First-principles data

trigonal Ga4In2O9 (P-3c1) | r2SCAN+rVV10 | unit cell volume (Z = 2): 316.5 Å³ | volume per atom: 10.55 Å³
Dy2O3 (R-3c) | DFT-r2SCAN | unit cell volume (hexagonal axes, 30 atoms): 435.0 Å³ | volume per atom: 14.50 Å³
triclinic Mo3Hg8O13 (P-1) | r2SCAN+rVV10 | unit cell volume: 808.8 Å³ | number of formula units Z: 2
K3TlTi2Nb2Te8 (P-3m1) | DFT-r2SCAN | unit cell volume: 465.4 Å³ | number of atoms in the cell: 16 | volume per atom: 29.09 Å³
trigonal ordered Cd0.5Hg0.5S (P3m1) | DFT-PBEsol | unit cell volume: 301.4 Å³ | number of atoms in the cell: 12 | volume per atom: 25.12 Å³
tetragonal Ca3AsIBr2 (P4/mmm) | r2SCAN+D3(BJ)+SOC | unit cell volume: 215.0 Å³ | number of atoms in the cell: 7
tetragonal Co4LuP3 (P4/mmm) | DFT-PBE | unit cell volume: 100.7 Å³ | number of atoms in the cell: 8
tetragonal Fe2BaP2 (I4/mmm) | SevenNet-l3i5 (machine-learned potential) | unit cell volume: 181.0 Å³ | number of atoms in the cell: 10
monoclinic VTaGe4 (C2/m) | DFT-r2SCAN | unit cell volume: 184.0 Å³ | number of formula units Z: 2
rhombohedral Be3Sr3Sb2AsH3 (R3) | DFT-HSE06 | unit cell volume (hexagonal axes): 651.9 Å³ | number of atoms in the cell: 36
tetragonal Sn2Cr (I4/mmm) | vdW-DF3-opt1 | unit cell volume (Z = 2): 110.8 Å³ | volume per atom: 18.47 Å³
4H-ZnS | DFT-r2SCAN | unit cell volume (Z = 4): 156.5 Å³
tetragonal Cu3Ni12Mo (P4/mmm) | DFT-r2SCAN | unit cell volume: 174.9 Å³ | number of formula units Z: 1 | volume per atom: 10.93 Å³
hexagonal CuLa3GeSe7 (P63) | DFT-HSE06 | unit cell volume: 619.2 Å³ | number of atoms in the cell: 24
tetragonal In2Pd4La (I4/mmm) | DFT-PBEsol | unit cell volume (Z = 2): 262.4 Å³ | volume per atom: 18.74 Å³
NbV2Te6 (C2/m) | r2SCAN+rVV10 | unit cell volume (Z = 2): 482.4 Å³